GaRu2Cr (Fm-3m) | SevenNet-l3i5 (machine-learned potential) | cell volume V 216.7 Å³ | number of atoms in the cell 16 | volume per atom 13.54 Å³
TmGaO3 (P63cm) | DFT-HSE06 | unit cell volume (Z = 6) 355.5 Å³
manganese monoarsenide (Pnma) | DFT-PBEsol | unit-cell volume (8 atoms) 108.4 Å³ | volume per atom 13.56 Å³
Ti3Ru2Cu (P4/mmm) | PET-MAD-S 1.6 (machine-learned potential) | cell volume (6 atoms) 87.07 Å³
Cd5MgS2Te4 (P3m1) | r2SCAN+D3(BJ)-ATM | volume of the unit cell (12 atoms) 372.3 Å³
Mg3B2N4 (I213) | DFT-HSE06 | unit cell volume (36 atoms) 454.7 Å³
CsLiCdO2 (P3m1) | MS-PBEl | unit cell volume 89.05 Å³ | number of formula units Z 1
SrSiN2 (P21/c) | r2SCAN+rVV10 | conventional cell volume 218.1 Å³ | number of formula units Z 4